First-principles data

Crystal & Space group & Theory & Result \\
\hline
orthorhombic ScCrFeB$_6$ & Pmma, No. 51 & DFT-PBE & cell volume (Z = 2) 149.0 Å³ \\
cubic Mg$_2$GeO$_4$ & Fd$\bar{3}$m, No. 227 & HSEsol & cell volume 549.4 Å³; number of formula units Z 8 \\
tetragonal La$_3$AuIn$_2$ & P4/mmm, No. 123 & vdW-DF2 & cell volume 194.4 Å³; number of formula units Z 1 \\
SrCu2 & P6/mmm & BEEF-vdW & cell volume (3 atoms) 69.55 Å³ \\
B1 YS & - & DFT-r2SCAN & cell volume 168.8 Å³; number of formula units Z 4 \\
hübnerite (manganese tungsten oxide) & - & PBE0 & cell volume 139.1 Å³; number of formula units Z 2; volume per atom 11.59 Å³ \\
orthorhombic HfTaNbC$_3$ & Imm2, No. 44 & DFT-PBEsol & cell volume (12 atoms) 136.1 Å³ \\
orthorhombic UTaN$_3$ & Pnma, No. 62 & DFT-PBE & cell volume (20 atoms) 244.8 Å³; volume per atom 12.24 Å³ \\
triclinic Fe$_2$GeO$_5$ & P$\bar{1}$, No. 2 & DFT-r2SCAN & cell volume 352.6 Å³; number of atoms in the cell 32 \\
trigonal Hf$_2$TiSiC$_4$ & P3m1, No. 156 & PET-MAD-S 1.6 (machine-learned potential) & cell volume 110.6 Å³; number of atoms in the cell 8 \\
tetragonal Mg$_2$CoRh$_9$ & P4/mmm, No. 123 & DFT-r2SCAN & cell volume 166.4 Å³; number of formula units Z 1 \\
Y2LuCd3 & P-3m1 & DFT-PBEsol & cell volume (6 atoms) 147.7 Å³; volume per atom 24.61 Å³ \\
monoclinic Ni$_4$AlSi$_2$ & P2$_1$/m, No. 11 & DFT-r2SCAN & cell volume 160.9 Å³; number of atoms in the cell 14; volume per atom 11.49 Å³ \\
monoclinic Cu$_2$RuO$_3$ & C2/m, No. 12 & DFT-r2SCAN & cell volume (24 atoms) 270.5 Å³ \\
SbBr4Cl & P-1 & r2SCAN+D4 & cell volume 420.0 Å³; number of atoms in the cell 12 \\
monoclinic PdNiSi$_2$ & P2$_1$/m, No. 11 & DFT-PBE & cell volume 109.7 Å³; number of formula units Z 2 \\
MgPd2Zn3 & P6/mmm & OFR2 & cell volume (6 atoms) 94.34 Å³ \\
orthorhombic GaAlBi$_2$ & Fdd2, No. 43 & DFT-PBEsol & cell volume 1021 Å³; number of formula units Z 8 \\
hexagonal RbSr$_2$AsI$_2$ & P$\bar{6}$m2, No. 187 & DFT-PBEsol & cell volume (6 atoms) 229.0 Å³; volume per atom 38.16 Å³ \\
Li3SCl & R3c & DFT-r2SCAN & cell volume (hexagonal axes, Z = 6) 528.6 Å³ \\
orthorhombic Cr$_2$ZrSe$_5$ & Cmc2$_1$, No. 36 & r2SCAN+rVV10 & cell volume (Z = 8) 1420 Å³ \\
triclinic Fe$_2$GaV$_3$O$_{12}$ & P$\bar{1}$, No. 2 & r2SCAN+U & cell volume (Z = 2) 464.0 Å³ \\
hexagonal AgPbSi & P6$_3$/mmc, No. 194 & PET-MAD-S 1.6 (machine-learned potential) & cell volume (6 atoms) 131.5 Å³ \\
tetragonal AgYPo$_2$ & P4/mmm, No. 123 & DFT-r2SCAN & cell volume (Z = 1) 124.1 Å³ \\